Simulation summary

We ran r2SCAN on tetragonal SnAl$_4$Zn$_3$Ba$_2$ (space group P-4m2) and found that its volume of the unit cell (10 atoms) is 233.1 Å³.
We ran PBEsol on Li3SbS4 (space group P-43m) and found that its volume of the unit cell is 169.9 Å³ and its number of formula units Z is 1.
When FrUCl6 (space group R-3m) is calculated with r2SCAN+U, the volume of the unit cell (hexagonal axes) is 834.5 Å³ and the number of atoms in the cell is 24.
We ran TPSS on tetragonal AlGaCu (space group P4/nmm) and found that its volume of the unit cell (6 atoms) is 95.01 Å³.
We ran PBEsol on monoclinic Bi$_3$As$_5$Te$_6$ (space group Pm) and found that its volume of the unit cell is 395.2 Å³ and its number of atoms in the cell is 14.
We ran r2SCAN+D3(BJ) on hexagonal ordered InSe$_{0.25}$S$_{0.75}$ (space group P-6m2) and found that its volume of the unit cell is 435.9 Å³ and its number of atoms in the cell is 16.
When orthorhombic AlIn$_2$ScN$_4$ (space group Cmmm) is calculated with PBEsol, the volume of the unit cell is 180.3 Å³ and the number of atoms in the cell is 16.
When monoclinic strontium peroxide (space group C2/c) is calculated with PET-OMAD-S (machine-learned potential), the volume of the unit cell (12 atoms) is 176.9 Å³.
When V3W2Al (space group P4/mmm) is calculated with r2SCAN+SOC, the volume of the unit cell is 86.34 Å³ and the number of atoms in the cell is 6.
We ran PBEsol on w-boron nitride and found that its volume of the unit cell is 23.54 Å³, its number of atoms in the cell is 4 and its volume per atom is 5.885 Å³.
When rhombohedral Li$_2$GeI$_2$Br$_2$ (space group R-3m) is calculated with HSE06+D3, the volume of the unit cell (hexagonal axes, 21 atoms) is 588.4 Å³.
We ran AM05 on rhombohedral CuCd$_6$ (space group R-3) (remark: doubtful: it relaxed to a cell whose proportions differ from the given one's by over 8%) and found that its volume of the unit cell (hexagonal axes) is 409.3 Å³, its number of formula units Z is 3 and its volume per atom is 19.49 Å³.
We ran r2SCAN on Ge5O(AsO4)6 (space group R-3) and found that its volume of the unit cell (hexagonal axes) is 1523 Å³ and its number of formula units Z is 3.
We ran r2SCAN on tetragonal Pd$_5$Se$_4$ (space group P4$_2$/m) and found that its volume of the unit cell (Z = 2) is 346.3 Å³.
We ran r2SCAN+rVV10 on InGeTe3 (space group P-31m) and found that its volume of the unit cell is 319.9 Å³ and its number of formula units Z is 2.
We ran SevenNet-l3i5 (machine-learned potential) on trigonal Cu$_2$ScYGe$_2$ (space group P3m1) and found that its volume of the unit cell is 107.1 Å³ and its number of atoms in the cell is 6.
When cubic NiInSb (space group F-43m) is calculated with MACE-MPA-0 (machine-learned potential), the volume of the unit cell (12 atoms) is 250.5 Å³.
We ran r2SCAN+rVV10 on monoclinic ordered PuBr$_{0.5}$Cl$_{1.5}$ (space group C2/m) and found that its volume of the unit cell (24 atoms) is 707.0 Å³ and its volume per atom is 29.46 Å³.
When tetragonal ZnNiY$_2$ (space group P4/mmm) is calculated with r2SCAN-L, the volume of the unit cell (4 atoms) is 83.15 Å³.
We ran HSE06 on monoclinic Ba$_2$SbO$_6$As (space group Cc) and found that its volume of the unit cell is 800.8 Å³ and its number of atoms in the cell is 40.
We ran r2SCAN on tetragonal HfGd$_3$O (space group P-4m2) and found that its volume of the unit cell is 116.6 Å³ and its number of atoms in the cell is 5.
We ran PBE on cubic ordered CaTe$_{0.75}$Se$_{0.25}$ (space group Pm-3m) and found that its volume of the unit cell (8 atoms) is 250.3 Å³ and its volume per atom is 31.29 Å³.
When tetragonal IrZr (space group P4/mmm) is calculated with mBEEF, the volume of the unit cell (2 atoms) is 34.52 Å³.
We ran r2SCAN on hexagonal Ir$_3$La$_7$ (space group P6$_3$mc) and found that its volume of the unit cell is 591.2 Å³ and its number of formula units Z is 2.
When tetragonal Bi$_4$AlMn$_4$ (space group I4/m) is calculated with r2SCAN, the volume of the unit cell (Z = 2) is 422.3 Å³.
When orthorhombic GaLa$_2$Ge$_2$ (space group Immm) is calculated with r2SCAN+rVV10, the volume of the unit cell is 243.7 Å³, the number of formula units Z is 2 and the volume per atom is 24.37 Å³.
We ran PBE on monoclinic Zn$_2$As$_3$I (space group C2/c) and found that its volume of the unit cell is 584.3 Å³ and its number of formula units Z is 4.
We ran r2SCAN+rVV10 on hexagonal CdCs$_6$Te$_4$ (space group P6$_3$mc) and found that its volume of the unit cell (22 atoms) is 1078 Å³.
We ran HISS on tetragonal AlGa$_2$ZnCa (space group I-4m2) and found that its volume of the unit cell (10 atoms) is 193.2 Å³.
We ran r2SCAN on tetragonal Pd$_{12}$TaY$_3$ (space group P4/mmm) and found that its volume of the unit cell (16 atoms) is 266.4 Å³ and its volume per atom is 16.65 Å³.
We ran r2SCAN on orthorhombic RePuB$_2$ (space group Pnma) and found that its volume of the unit cell is 203.4 Å³ and its number of formula units Z is 4.
We ran PBEsol on trigonal Al$_3$PtNi$_2$ (space group P3m1) and found that its volume of the unit cell is 80.13 Å³ and its number of formula units Z is 1.